Compound & Symmetry & Theory & Remark & Result \\
\hline
In2Te2S & C2/m & r2SCAN+SOC & - & ni(900 K) 1.7e+16 per cm³ \\
ordered BeSiAs1.5P0.5 & C2 & r2SCAN+SOC & - & ni(600 K) 4.2e+14 per cm³; ni(900 K) 4.5e+16 per cm³ \\
Cu2AgSbS4 & I-42m & HSE06+SOC & - & ni(600 K) 1.6e+16 per cm³; ni(900 K) 4.5e+17 per cm³ \\
Ca3AsP & P2_1/c & r2SCAN+SOC & The undoped crystal's own electrons and holes change the coefficient by 10 μV/K or more up to 10¹⁸ per cm³ at 900 K, and the second set's often at heavier doping and lower temperature too. Those values hang on the gap, and on giving electrons and holes the same relaxation time. r2SCAN usually makes a gap too narrow. HSE06 gives these bands a gap of 1.48 eV & ni(600 K) 8.2e+14 per cm³; ni(900 K) 1.3e+17 per cm³ \\